BaTa2O3(PO4)2 [R-3c], temperature: 800 by Boltzmann equation in r2SCAN -> average frequency-normalised phonon linewidth at 800 K (Boltzmann transport, r2SCAN) 9.48 %